First-principles data

- O$_4$SSr (space group I4$_1$/amd): PET-OMAD-S (machine-learned potential) lowest optical phonon at the zone centre (negative if imaginary) 74.24 cm⁻¹, mean linear thermal expansion coefficient at 300 K 10.82 10⁻⁶/K, thermal expansion coefficient across the c axis at 300 K 10.52 10⁻⁶/K, thermal expansion coefficient along the c axis at 300 K 11.43 10⁻⁶/K, mean Grüneisen parameter at 300 K 1.001, heat capacity at constant pressure at 300 K 102.90 J/(mol K) [lab value: O4SSr (celestine, Pnma): heat capacity = 104 J/(mol K) (291 to 324 K, mean over the temperature range)]
- Be$_5$Co (space group F$\bar{4}$3m): r²SCAN energy above hull 10 meV/atom, cohesive energy 4.10 eV/atom, states at Fermi level 0.42 per eV per atom, unenhanced Sommerfeld coefficient 6.00 mJ/(mol K²), density 3.61 g/cm³ [lab value: Be5Co (phase not stated): density = 3.446 g/cm³ (X-ray density)]